Simulation summary

| formula | symmetry | method | bulk modulus [GPa] |
|---|---|---|---|
| monoclinic Ta$_{2}$Pt$_{3}$S$_{2}$Se$_{8}$ | C2/m | rVV10 | 46 |
| cubic Lu$_{6}$Al$_{2}$O (lutetium aluminum oxide) | Fm$\bar{3}$m | HSE06 | 69 |
| LaHfCu2 | P4/mmm | HSE06 | 79 |
| RbAl2Ge2 | I4/mmm | r2SCAN | 33 |